Calculated properties

Compound & Symmetry & Method & Highest phonon frequency ω$_{max}$ [cm^-1] & ω$_{LO}$,max at Γ [cm^-1] & Average phonon frequency [cm^-1] & Debye temperature from the mean phonon frequency [K] & Largest gap in the phonon spectrum [cm^-1] & Zero-point energy [meV per atom] \\
\hline
As$_2$Ca$_2$Mn & Cmc2$_1$ & DFT-r2SCAN & 264 & 264 & 159 & 304 & 0 & 29.5 \\
AgAlTe2 & I-42d & r2SCAN+rVV10 & 336 & 332 & 145 & 277 & 137 & 26.9 \\
AlCr$_4$CuSe$_8$ & F-43m & DFT-r2SCAN & 348 & 346 & 187 & 359 & 31 & 34.8 \\
AgGa$_5$S$_8$ & P-42m & DFT-r2SCAN & 404 & 396 & 221 & 423 & 17 & 41.0 \\